Computed values

crystal  space group  case  method  result
ruthenium aluminum silicide Ru2AlSi2  P-3m1  -  rMS-RPBEl  formation enthalpy -0.40 eV atom⁻¹
vanadium gallium silicide V5Ga2Si  I4/mcm  Al-for-Ga substitution (Al_Ga), 25% Al-doped  r²SCAN+rVV10  D(E) averaged from about 0.4 eV below to about 0.4 eV above E_F 0.554 states/eV per atom
AgCdCuS4Si  I-4  -  r2SCAN meta-GGA  single-axis r.m.s. amplitude of vibration of Ag at 0 K 5.4 pm; single-axis r.m.s. amplitude of vibration of Ag at 300 K 16.0 pm; single-axis r.m.s. amplitude of vibration of Cd at 0 K 4.7 pm; single-axis r.m.s. amplitude of vibration of Cd at 300 K 13.0 pm
sodium dysprosium selenide NaDySe2  R-3m  300 K  r²SCAN+rVV10  κ_L,a 4.8 W/mK; κ_L along b 4.8 W/mK; lattice thermal conductivity κ_l in the c direction 1.7 W/mK
Co3TeO8  P63mc  -  r²SCAN+U  B_0 151 GPa
NaP15  P-1  electrons  r²SCAN with spin–orbit coupling  maximum PF/τ at 300 K 7.9 ×10¹⁰ W/(m K² s); maximum PF/τ at 600 K 17 ×10¹⁰ W/(m K² s); maximum PF/τ at 900 K 25 ×10¹⁰ W/(m K² s)
Sm-Co-Ga compound Sm8CoGa3  P63mc  -  r2SCAN meta-GGA  total moment (4f moments not included) 0.00 μB per formula unit
FMnO4S  C2/c  -  r²SCAN+U  mass per unit volume 3.40 g/cm^3
Fr3NaO8  I-42m  -  r2SCAN meta-GGA  number of electrons in occupied 2p states per O atom 4.3; mean energy of the filled oxygen 2p states measured from the valence band edge -4.29 eV
potassium barium osmium oxide K2BaOsO4  I-4m2  -  r²SCAN shifted to the HSE06 gap  computed offset of the absorption onset above the band gap 0.40 eV; direct-transition absorption onset at α = 10 × 10⁴ cm⁻¹ 4.32 eV; direct contribution to the absorption coefficient at 589 nm 1.8 per μm; photovoltaic efficiency limit of a 0.5 μm film from direct optical transitions 12.0 %
AgF6GeNa  P-31c  -  r2SCAN meta-GGA  distance between the nearest germanium and fluorine atoms 1.81 angstrom; distance between the nearest sodium and fluorine atoms 2.29 angstrom; distance between the nearest silver and fluorine atoms 2.47 angstrom
La4Ti3O12 (0001) deposited on SnNb2O6 (100)  -  -  r²SCAN+rVV10 with HSE06 band edges  valence band step from SnNb2O6 to La4Ti3O12 -1.13 eV; conduction band step from SnNb2O6 to La4Ti3O12 0.88 eV